{"compound": "Sr4RhAu", "space_group": "P4/mmm", "method": "PET-OMat-S (machine-learned potential)", "conventional cell volume (6 atoms) [Å³]": 212.0}
{"compound": "YNi2GeP", "space_group": "I4mm", "method": "AM05", "volume of the unit cell [Å³]": 145.8, "number of formula units Z": 2, "volume per atom [Å³]": 14.58}
{"compound": "CaZnAl", "space_group": "Imma", "method": "PBEsol", "cell volume V (Z = 4) [Å³]": 238.0}
{"compound": "NaBaH", "space_group": "P4/nmm", "method": "r2SCAN+rVV10", "conventional cell volume (6 atoms) [Å³]": 204.5}
{"compound": "Mg2Ge5ZnO8", "space_group": "P4mm", "method": "LDA", "volume of the unit cell (Z = 1) [Å³]": 210.2}
{"compound": "Fe7Pd", "space_group": "Cmmm", "method": "CHGNet 0.3.0 (machine-learned potential)", "volume of the unit cell [Å³]": 196.5, "number of atoms in the cell": 16}
{"compound": "Sn2N3O10", "space_group": "Cm", "method": "r2SCAN", "unit-cell volume [Å³]": 412.2, "number of atoms in the cell": 30}
{"compound": "LiAgAu2", "space_group": "F222", "method": "MACE-MPA-0 (machine-learned potential)", "cell volume [Å³]": 274.2, "number of atoms in the cell": 16, "volume per atom [Å³]": 17.13}
{"compound": "SnSiO4", "space_group": "Pmmm", "method": "rigid-ion Morse (force field)", "unit cell volume [Å³]": 122.0, "number of formula units Z": 2}
{"compound": "In17RuWMo2O36", "space_group": "P1", "method": "r2SCAN", "conventional cell volume [Å³]": 698.8, "number of atoms in the cell": 57}
{"compound": "ordered ZrNbAl0.5Ga0.5", "space_group": "Cmcm", "method": "PBEsol", "volume of the unit cell [Å³]": 448.3, "number of atoms in the cell": 24}
{"compound": "KCoV2O7", "space_group": "P2/c", "method": "PBE+U", "volume of the unit cell (22 atoms) [Å³]": 271.5}
{"compound": "TiV3Ru8Ni4", "space_group": "I4/mmm", "method": "PET-OMat-S (machine-learned potential)", "volume of the conventional unit cell [Å³]": 415.1, "number of formula units Z": 2}
{"compound": "AgAl2AsSe2", "space_group": "I-4m2", "method": "r2SCAN+rVV10", "unit cell volume (12 atoms) [Å³]": 285.5}
{"compound": "FrFe2Br8", "space_group": "C2/m", "method": "r2SCAN+U+rVV10", "unit cell volume (Z = 2) [Å³]": 789.1}
{"compound": "SrNiGa3", "space_group": "I4mm", "method": "r2SCAN", "unit cell volume (10 atoms) [Å³]": 191.3}
{"compound": "Cs2Co3ZrF12", "space_group": "R-3m", "method": "PBE+U", "conventional cell volume (hexagonal axes, 54 atoms) [Å³]": 960.1, "volume per atom [Å³]": 17.78}
{"compound": "T′-Nd2CuO4", "space_group": "I4/mmm", "method": "BEEF-vdW", "conventional cell volume (Z = 2) [Å³]": 198.0}
{"compound": "MgPb3", "space_group": "Pm-3m", "method": "PET-OMat-S (machine-learned potential)", "conventional cell volume [Å³]": 118.7, "number of atoms in the cell": 4}
{"compound": "LuF3", "space_group": "R-3c", "method": "r2SCAN+rVV10", "conventional cell volume (hexagonal axes, Z = 6) [Å³]": 388.3, "volume per atom [Å³]": 16.18}
{"compound": "Tl2SrSnO6", "space_group": "R3", "method": "r2SCAN", "unit cell volume (hexagonal axes, 30 atoms) [Å³]": 437.4}
{"compound": "ordered ZnSe0.75S0.25", "space_group": "R3m", "method": "r2SCAN", "unit cell volume (hexagonal axes) [Å³]": 526.1, "number of atoms in the cell": 24}
{"compound": "C13H14O7", "space_group": "C2/c", "method": "r2SCAN+rVV10", "unit-cell volume (136 atoms) [Å³]": 1178}
{"compound": "CaPb2Br6", "space_group": "C2/m", "method": "rVV10", "unit cell volume [Å³]": 609.4, "number of formula units Z": 2, "volume per atom [Å³]": 33.86}